Compound; Symmetry; Theory; Result
RbGdSe2; R-3m; r²SCAN+rVV10; average on-site plus induced spin moment μ_s per Gd 7 μB
Cs3IrCl7; P4/mbm; r²SCAN+rVV10; average on-site plus induced spin moment μ_s per Ir 1 μB
EuThV2O8; I-4m2; r²SCAN+U; average on-site plus induced spin moment μ_s per Eu 6.99 μB
FeTh2S5; C2/c; r2SCAN meta-GGA; average on-site plus induced spin moment μ_s per Fe 3.84 μB
CaFe2AsP; I4mm; r2SCAN meta-GGA; average on-site plus induced spin moment μ_s per Fe 2.65 μB
CuCoO3; R-3; r2SCAN meta-GGA; average on-site plus induced spin moment μ_s per Cu 1.73 μB
FeMoO4F; P4/nmm; r2SCAN meta-GGA; average on-site plus induced spin moment μ_s per Fe 4.92 μB
Ni2Rh6Pt; C2/m; r2SCAN meta-GGA; average on-site plus induced spin moment μ_s per Ni 0.96 μB
Nd2CuGe2O8; Cm; r²SCAN+U; average on-site plus induced spin moment μ_s per Cu 1 μB
SrLaNiTaO6; F-43m; r²SCAN+U; average on-site plus induced spin moment μ_s per Ni 2 μB
BaSb(PO4)2; P-3; r2SCAN meta-GGA; average on-site plus induced spin moment μ_s per Sb 1 μB
KHgRuBr6; P312; r²SCAN+rVV10; average on-site plus induced spin moment μ_s per Ru 1 μB